Simulation summary

With PBEsol+DMFT, we obtain for CoPt5Ni4 (P4/mmm) an electronic specific-heat coefficient γ of 83.82 mJ/(mol K²).

Calculations on Ba2GeAs2 (P21/c, monoclinic) with r2SCAN+rVV10 yield a vibrational contribution to the entropy at 50 K of 34.0 J/(mol K), a vibrational contribution to the entropy at 100 K of 89.5 J/(mol K), a vibrational contribution to the entropy at 200 K of 164.0 J/(mol K), a vibrational contribution to the entropy at 298 K of 211.5 J/(mol K), a vibrational contribution to the entropy at 600 K of 297.0 J/(mol K) and a vibrational contribution to the entropy at 1000 K of 360.0 J/(mol K).